Calculated properties

r2SCAN predicts that Ti3Ni3PdAs4 (space group Pm) has a plasma energy of 0.94 eV, a root mean square (RMS) electron velocity on the Fermi surface of 1.85 ×10⁵ m/s, a product of electrical resistivity ρ and carrier mean free path λ of 108 ×10⁻¹⁶ Ω m², a ħω_p,min of 0.75 eV, a maximum plasma frequency of 1.09 eV and a ρλ product along the best axis of 78.8 ×10⁻¹⁶ Ω m².

r2SCAN gives Y2CoIrAl (space group Imm2) a plasma energy of 3.36 eV, a root mean square (RMS) electron velocity on the Fermi surface of 3.79 ×10⁵ m/s, a product of electrical resistivity ρ and carrier mean free path λ of 18.6 ×10⁻¹⁶ Ω m², a ħω_p,min of 2.67 eV, a maximum plasma frequency of 4.32 eV and a ρλ product along the best axis of 13.1 ×10⁻¹⁶ Ω m².

r2SCAN gives Ta₃Rh₃Pd₂ intermetallic (space group Pmmm) a plasma energy of 4.44 eV, a root mean square (RMS) electron velocity on the Fermi surface of 4.00 ×10⁵ m/s, a product of electrical resistivity ρ and carrier mean free path λ of 11.4 ×10⁻¹⁶ Ω m², a ħω_p,min of 3.51 eV, a maximum plasma frequency of 4.99 eV and a ρλ product along the best axis of 8.92 ×10⁻¹⁶ Ω m².

r2SCAN predicts that beta-Sn₅Ti₆ has a plasma energy of 1.80 eV, a root mean square (RMS) electron velocity on the Fermi surface of 1.91 ×10⁵ m/s, a product of electrical resistivity ρ and carrier mean free path λ of 31.8 ×10⁻¹⁶ Ω m², a ħω_p,min of 1.77 eV, a maximum plasma frequency of 1.85 eV and a ρλ product along the best axis of 31.6 ×10⁻¹⁶ Ω m².

r2SCAN gives Mg₃NiRu₂Sn₃ intermetallic (space group P6̄2m) a plasma energy of 3.36 eV, a root mean square (RMS) electron velocity on the Fermi surface of 4.17 ×10⁵ m/s, a product of electrical resistivity ρ and carrier mean free path λ of 19.2 ×10⁻¹⁶ Ω m², a ħω_p,min of 2.92 eV, a maximum plasma frequency of 3.56 eV and a ρλ product along the best axis of 18.4 ×10⁻¹⁶ Ω m².

r2SCAN gives ZrIrIn₂ intermetallic (space group Cmcm) a plasma energy of 3.49 eV, a root mean square (RMS) electron velocity on the Fermi surface of 6.55 ×10⁵ m/s, a product of electrical resistivity ρ and carrier mean free path λ of 27.9 ×10⁻¹⁶ Ω m², a ħω_p,min of 1.99 eV, a maximum plasma frequency of 4.48 eV and a ρλ product along the best axis of 17.9 ×10⁻¹⁶ Ω m².

r2SCAN predicts that MgPtAuZn intermetallic (space group F4̄3m) has a plasma energy of 8.41 eV, a root mean square (RMS) electron velocity on the Fermi surface of 12.1 ×10⁵ m/s and a product of electrical resistivity ρ and carrier mean free path λ of 8.48 ×10⁻¹⁶ Ω m².

r2SCAN gives Li₂PaPd₅ intermetallic (space group I4/mmm) a plasma energy of 2.64 eV, a root mean square (RMS) electron velocity on the Fermi surface of 2.98 ×10⁵ m/s, a product of electrical resistivity ρ and carrier mean free path λ of 23.0 ×10⁻¹⁶ Ω m², a ħω_p,min of 2.13 eV, a maximum plasma frequency of 2.86 eV and a ρλ product along the best axis of 19.3 ×10⁻¹⁶ Ω m².

r2SCAN+rVV10 gives Y2TeS (space group R3m) a plasma energy of 0.98 eV, a root mean square (RMS) electron velocity on the Fermi surface of 3.16 ×10⁵ m/s, a product of electrical resistivity ρ and carrier mean free path λ of 179 ×10⁻¹⁶ Ω m², a ħω_p,min of 0.67 eV, a maximum plasma frequency of 1.10 eV and a ρλ product along the best axis of 148 ×10⁻¹⁶ Ω m².

r2SCAN predicts that AgAuIn2O4 (space group P-6m2) has a plasma energy of 0.33 eV, a root mean square (RMS) electron velocity on the Fermi surface of 1.92 ×10⁵ m/s, a ħω_p,min of 0.30 eV, a maximum plasma frequency of 0.35 eV and a ρλ product along the best axis of 858 ×10⁻¹⁶ Ω m².

r2SCAN gives WFeP (tungsten iron phosphide) (space group P2₁/m) a plasma energy of 1.79 eV, a root mean square (RMS) electron velocity on the Fermi surface of 1.50 ×10⁵ m/s, a product of electrical resistivity ρ and carrier mean free path λ of 25.1 ×10⁻¹⁶ Ω m², a ħω_p,min of 1.51 eV, a maximum plasma frequency of 2.11 eV and a ρλ product along the best axis of 19.4 ×10⁻¹⁶ Ω m².

r2SCAN predicts that Pt5Cu2 (space group C2/c) has a plasma energy of 3.33 eV, a root mean square (RMS) electron velocity on the Fermi surface of 2.69 ×10⁵ m/s, a product of electrical resistivity ρ and carrier mean free path λ of 13.8 ×10⁻¹⁶ Ω m², a ħω_p,min of 2.87 eV, a maximum plasma frequency of 4.04 eV and a ρλ product along the best axis of 10.4 ×10⁻¹⁶ Ω m².

r2SCAN gives La₂Co₃Si (lanthanum cobalt silicide) (space group R3̄m) a plasma energy of 3.94 eV, a root mean square (RMS) electron velocity on the Fermi surface of 4.25 ×10⁵ m/s, a product of electrical resistivity ρ and carrier mean free path λ of 14.2 ×10⁻¹⁶ Ω m², a ħω_p,min of 3.56 eV, a maximum plasma frequency of 4.60 eV and a ρλ product along the best axis of 11.3 ×10⁻¹⁶ Ω m².

r2SCAN+U predicts that Ba2LaTi3O9 (space group Cmmm) has a plasma energy of 2.11 eV, a root mean square (RMS) electron velocity on the Fermi surface of 3.72 ×10⁵ m/s, a product of electrical resistivity ρ and carrier mean free path λ of 43.0 ×10⁻¹⁶ Ω m², a ħω_p,min of 1.90 eV, a maximum plasma frequency of 2.42 eV and a ρλ product along the best axis of 32.6 ×10⁻¹⁶ Ω m².

r2SCAN gives InSc₄SbN₂ (space group P6̄m2) a plasma energy of 3.85 eV, a root mean square (RMS) electron velocity on the Fermi surface of 4.46 ×10⁵ m/s, a product of electrical resistivity ρ and carrier mean free path λ of 16.8 ×10⁻¹⁶ Ω m², a ħω_p,min of 1.87 eV, a maximum plasma frequency of 4.53 eV and a ρλ product along the best axis of 12.9 ×10⁻¹⁶ Ω m².

r2SCAN gives Ag₂SbTeSe₄ (space group C2/c) a plasma energy of 2.73 eV, a root mean square (RMS) electron velocity on the Fermi surface of 4.37 ×10⁵ m/s, a product of electrical resistivity ρ and carrier mean free path λ of 31.2 ×10⁻¹⁶ Ω m², a ħω_p,min of 2.40 eV, a maximum plasma frequency of 3.05 eV and a ρλ product along the best axis of 26.2 ×10⁻¹⁶ Ω m².